monoclinic Cu₃Hg₂Ga₃Ge₄Te₁₆ in No. 3
functional: Boltzmann equation in r²SCAN
share of the lattice thermal conductivity that is tunnelling between modes at 300 K by the Boltzmann equation in r2SCAN: 7.84 %
ratio of the best direction's lattice thermal conductivity to the worst's at 300 K by the Boltzmann equation in r2SCAN: 2.22
lattice thermal conductivity in its worst direction at 300 K by the Boltzmann equation in r2SCAN: 0.67 W/(m K)
mean width of the phonons, as a share of their frequency, at 300 K by the Boltzmann equation in r2SCAN: 2.04 %
mean lattice thermal conductivity at 300 K by the Boltzmann equation in r2SCAN: 1.19 W/(m K)

monoclinic Sr₄SeS₃ in No. 12, at T = 300 K
functional: r²SCAN+rVV10
lattice thermal conductivity (a): 7.5 W/(m K)
lattice thermal conductivity (b): 8.1 W/(m K)
lattice thermal conductivity (c): 6.8 W/(m K)

cubic TiNiCo₄ in No. 216
functional: GGA-PBEsol
magnetic moment: 0.88 μB per atom

Al3InNP2As in Pm
functional: GGA-PBEsol
formation energy: -0.43 eV per atom

rhombohedral Sr₃Ga₂(SeO₃)₆ in No. 167
functional: r2SCAN meta-GGA
bulk modulus: 57 GPa

monoclinic Ni₄Pd₂Pt₃ in No. 12
functional: r2SCAN meta-GGA
plasma frequency: 4.77 eV
rms Fermi velocity: 3.19 ×10⁵ m/s
resistivity times mean free path: 9.09 ×10⁻¹⁶ Ω m²
lowest plasma frequency: 4.46 eV
highest plasma frequency: 4.97 eV
resistivity times mean free path along best axis: 8.76 ×10⁻¹⁶ Ω m²

amorphous Al2O3, S on Al's site
functional: HSE06 hybrid DFT
remark: this method missed its lab check; a learned potential made the glass
standard deviation over sites of the vertical level above valence band (charge +2 to +1): 0.42 eV
standard deviation over sites of the vertical level above valence band (charge 0 to +1): 0.34 eV

orthorhombic SrH₂Cl₄ in No. 43
functional: HSE06 hybrid DFT
theoretical least direct gap: 7.00 eV
theoretical band gap with spin-orbit coupling: 6.99 eV

rhombohedral LiAlS₂ in No. 166
functional: DFT-LDA
remark: doubtful: it includes the strain energy of another functional's geometry
formation energy: -1.39 eV per atom

Sr3Fe2SnO9 in P-3m1
functional: HSE06 hybrid DFT
theoretical band gap: 0.00 eV

PdCuZn2 in Pmmn
functional: r2SCAN meta-GGA
mean Bader charge (Pd): -0.62 e
mean Bader charge (Cu): -0.01 e
mean Bader charge (Zn): 0.32 e

orthorhombic TiFeB₃ in No. 63
functional: r2SCAN meta-GGA
remark: metallic, and in good metals electrons carry most of the heat
bulk over shear modulus: 1.08
longitudinal sound speed: 9.93 km/s
transverse sound speed: 6.39 km/s
mean sound speed: 7.02 km/s
Debye temperature: 1029 K
minimum lattice thermal conductivity: 3.1 W/(m K)

orthorhombic SrCaMgSbAs in No. 36, at T = 600 K
functional: r²SCAN+rVV10
lattice thermal conductivity (a): 1.4 W/(m K)
lattice thermal conductivity (b): 0.98 W/(m K)
lattice thermal conductivity (c): 1.1 W/(m K)

rhombohedral ZnGa₃ZrN₅ in No. 160, temperature: 300
functional: Boltzmann equation in PET-MAD, on a structure that the potential relaxed and DFT didn't
mean lattice thermal conductivity at 300 K by the Boltzmann equation in a learned potential: 23.85 W/(m K)
lattice thermal conductivity in its best direction at 300 K by the Boltzmann equation in a learned potential: 27.62 W/(m K)
lattice thermal conductivity in its worst direction at 300 K by the Boltzmann equation in a learned potential: 16.31 W/(m K)
ratio of the best direction's lattice thermal conductivity to the worst's at 300 K by the Boltzmann equation in a learned potential: 1.69
mean lattice thermal conductivity with one isotope of each element at 300 K by the Boltzmann equation in a learned potential: 25.78 W/(m K)
mean width of the phonons, as a share of their frequency, at 300 K by the Boltzmann equation in a learned potential: 1.18 %

rhombohedral EuRh₃Ge₇ in No. 167
functional: r2SCAN meta-GGA
states at the Fermi level: 0.41 per eV per atom

beta-Bi₂Ti₄O₁₁
functional: PET-OMAD-S (machine-learned potential)
lowest optical phonon at the zone centre (negative if imaginary): -26.23 cm⁻¹

rhombohedral CuHfNS in No. 166
functional: r2SCAN meta-GGA
nearest neighbours (Hf–N): 2.14 Å
nearest neighbours (Cu–S): 2.33 Å

orthorhombic ZnPb₄SSe₄ in No. 44
functional: HISS
electron effective mass: 0.23 electron masses

orthorhombic Ba₅Sr in No. 65
functional: r2SCAN meta-GGA
states at the Fermi level: 0.97 per eV per atom

orthorhombic Ca₂YTe₃ in No. 71
functional: r²SCAN+rVV10
elastic constant (C11): 86.9 GPa
elastic constant (C12): 13.6 GPa
elastic constant (C13): 48.0 GPa
elastic constant (C22): 126 GPa
elastic constant (C23): 13.6 GPa
elastic constant (C33): 87.2 GPa

Ag(111) contact on Si(111) with interfacial Si replaced by As, 1.95 x 10^14 cm^-2
functional: r2SCAN meta-GGA
remark: the reference site may not be converged; an idealized interface; this method failed its lab check
segregation energy (from the interior of Si): -0.96 eV

C10H10Br2CdN2 in Pnnm
functional: r²SCAN+rVV10
field gradient Vzz (N): -7.01 ×10²¹ V/m²
field gradient's asymmetry (N): 0.23
quadrupole coupling size (N): 3.47 MHz
highest NQR line (N): 2.80 MHz
field gradient Vzz (Cd): -9.70 ×10²¹ V/m²
field gradient's asymmetry (Cd): 0.06

orthorhombic YPdGe in No. 44, (031) facet, Y₃PdGe₂-terminated, with Pd beneath and, on the other side, Y₃PdGe-terminated, with Pd beneath
functional: r2SCAN meta-GGA
mean surface energy: 1.18 J/m²
mean tensile surface stress averaged over directions: 1.0 N/m

tetragonal Cu₂S in No. 96
functional: r2SCAN meta-GGA
mean on site force constant (Cu): 70 N/m
mean on site force constant (S): 140 N/m